Crystal & Symmetry & Theory & Result \\
\hline
NaLa$_{5}$Se$_{8}$ & No. 82 & r2SCAN+SOC & valence spin splitting 0.00 meV; conduction spin splitting 0.00 meV \\
CaZn$_{2}$N$_{2}$ & No. 164 & r2SCAN+SOC & valence spin splitting 0.00 meV; valence spin splitting coefficient α 0.00 eV Å; conduction spin splitting 0.00 meV; conduction spin splitting coefficient α 0.00 eV Å \\
TlHgScBr$_{6}$ & No. 149 & r2SCAN+SOC & valence spin splitting 79 meV; conduction spin splitting 7 meV; conduction spin splitting coefficient α 0.09 eV Å \\
LiBaYTe$_{3}$ & No. 63 & r2SCAN+SOC & valence spin splitting 0.00 meV; valence spin splitting coefficient α 0.00 eV Å; conduction spin splitting 0.00 meV; conduction spin splitting coefficient α 0.00 eV Å \\
Cs$_{2}$RbMgI$_{5}$ & No. 71 & r2SCAN+SOC & valence spin splitting 0.00 meV; valence spin splitting coefficient α 0.00 eV Å; conduction spin splitting 0.00 meV; conduction spin splitting coefficient α 0.00 eV Å \\
FrHgF$_{3}$ & No. 221 & r2SCAN+SOC & valence spin splitting 0.00 meV; valence spin splitting coefficient α 0.00 eV Å; conduction spin splitting 0.00 meV; conduction spin splitting coefficient α 0.00 eV Å \\
RbNaLiAs & No. 160 & r2SCAN+SOC & valence spin splitting 0.00 meV; conduction spin splitting 0.00 meV \\
C$_{12}$H$_{10}$N$_{2}$O$_{3}$ & No. 2 & r2SCAN+SOC & valence spin splitting 0.00 meV; valence spin splitting coefficient α 0.00 eV Å; conduction spin splitting 0.00 meV; conduction spin splitting coefficient α 0.00 eV Å \\
Sr3Po2Se & P-3m1 & r2SCAN+SOC & valence spin splitting 0.00 meV; valence spin splitting coefficient α 0.00 eV Å; conduction spin splitting 0.00 meV; conduction spin splitting coefficient α 0.00 eV Å \\
Na$_{3}$PaNb$_{2}$N$_{6}$ & No. 12 & r2SCAN+SOC & valence spin splitting 0.00 meV; valence spin splitting coefficient α 0.00 eV Å; conduction spin splitting 0.00 meV; conduction spin splitting coefficient α 0.00 eV Å \\
YGaCl$_{4}$ & No. 15 & r2SCAN+SOC & valence spin splitting 0.00 meV; valence spin splitting coefficient α 0.00 eV Å; conduction spin splitting 0.00 meV; conduction spin splitting coefficient α 0.00 eV Å \\
Na$_{2}$MoO$_{3}$(SeO$_{3}$) & No. 198 & r2SCAN+SOC & valence spin splitting 15 meV; valence spin splitting coefficient α 0.09 eV Å; conduction spin splitting 3 meV \\
K$_{3}$ClF$_{6}$ & No. 14 & r2SCAN+SOC & valence spin splitting 0.00 meV; valence spin splitting coefficient α 0.00 eV Å; conduction spin splitting 0.00 meV; conduction spin splitting coefficient α 0.00 eV Å \\
CsRb$_{2}$PaS$_{4}$ & No. 12 & r2SCAN+SOC & valence spin splitting 0.00 meV; valence spin splitting coefficient α 0.00 eV Å; conduction spin splitting 0.00 meV; conduction spin splitting coefficient α 0.00 eV Å \\
AlSiS$_{3}$ & No. 162 & r2SCAN+SOC & valence spin splitting 0.00 meV; valence spin splitting coefficient α 0.00 eV Å; conduction spin splitting 0.00 meV; conduction spin splitting coefficient α 0.00 eV Å \\
FrHS$_{2}$O$_{7}$ & No. 2 & r2SCAN+SOC & valence spin splitting 0.00 meV; valence spin splitting coefficient α 0.00 eV Å; conduction spin splitting 0.00 meV; conduction spin splitting coefficient α 0.00 eV Å \\
LaMg3Bi3 & R-3 & r2SCAN+SOC & valence spin splitting 0.00 meV; valence spin splitting coefficient α 0.00 eV Å; conduction spin splitting 0.00 meV; conduction spin splitting coefficient α 0.00 eV Å \\
potassium metasilicate & No. 14 & r2SCAN+SOC & valence spin splitting 0.00 meV; valence spin splitting coefficient α 0.00 eV Å; conduction spin splitting 0.00 meV; conduction spin splitting coefficient α 0.00 eV Å \\
RaAgTeF & No. 129 & r2SCAN+SOC & valence spin splitting 0.00 meV; valence spin splitting coefficient α 0.00 eV Å; conduction spin splitting 0.00 meV; conduction spin splitting coefficient α 0.00 eV Å \\
strontium magnesium tantalate & No. 164 & r2SCAN+SOC & valence spin splitting 0.00 meV; valence spin splitting coefficient α 0.00 eV Å; conduction split off energy 0.34 eV; conduction spin splitting 0.00 meV; conduction spin splitting coefficient α 0.00 eV Å \\
SrBeGeO$_{4}$ & No. 82 & r2SCAN+SOC & valence spin splitting 16 meV; conduction spin splitting 0.00 meV \\
zinc thioaluminate & No. 121 & r2SCAN+SOC & valence spin splitting 0.00 meV; conduction spin splitting 0.00 meV \\
C$_{5}$H$_{6}$O$_{4}$S$_{3}$ & No. 15 & r2SCAN+SOC & valence spin splitting 0.00 meV; valence spin splitting coefficient α 0.00 eV Å; conduction spin splitting 0.00 meV; conduction spin splitting coefficient α 0.00 eV Å \\
MgTiRhAl & No. 216 & r2SCAN+SOC & valence spin splitting 0.00 meV; valence spin splitting coefficient α 0.06 eV Å; conduction spin splitting 0.00 meV \\
Y2Ge2O7 & C2/m & r2SCAN+SOC & valence spin splitting 0.00 meV; valence spin splitting coefficient α 0.00 eV Å; conduction spin splitting 0.00 meV; conduction spin splitting coefficient α 0.00 eV Å \\
FrCeAgS$_{3}$ & No. 63 & r2SCAN+SOC & valence spin splitting 0.00 meV; valence spin splitting coefficient α 0.00 eV Å; conduction spin splitting 0.00 meV; conduction spin splitting coefficient α 0.00 eV Å \\
CaSbF$_{5}$ & No. 15 & r2SCAN+SOC & valence spin splitting 0.00 meV; valence spin splitting coefficient α 0.00 eV Å; conduction spin splitting 0.00 meV; conduction spin splitting coefficient α 0.00 eV Å \\
Ca2NiTiO6 & R-3 & r2SCAN+SOC & valence spin splitting 0.00 meV; valence spin splitting coefficient α 0.00 eV Å; conduction spin splitting 0.00 meV; conduction spin splitting coefficient α 0.00 eV Å \\
Tl2SeI2Br4 & I4/m & r2SCAN+SOC & valence spin splitting 0.00 meV; valence spin splitting coefficient α 0.00 eV Å; conduction spin splitting 0.00 meV; conduction spin splitting coefficient α 0.00 eV Å \\
SrCu$_{2}$Se$_{2}$ & No. 139 & r2SCAN+SOC & valence spin splitting 0.00 meV; valence spin splitting coefficient α 0.00 eV Å; conduction spin splitting 0.00 meV; conduction spin splitting coefficient α 0.00 eV Å \\
C$_{20}$H$_{32}$Cl$_{9}$In$_{3}$P$_{4}$ & No. 1 & r2SCAN+SOC & valence spin splitting 0.00 meV; conduction spin splitting 0.00 meV \\
C$_{3}$H$_{5}$NS$_{2}$ & No. 2 & r2SCAN+SOC & valence spin splitting 0.00 meV; valence spin splitting coefficient α 0.00 eV Å; conduction spin splitting 0.00 meV; conduction spin splitting coefficient α 0.00 eV Å \\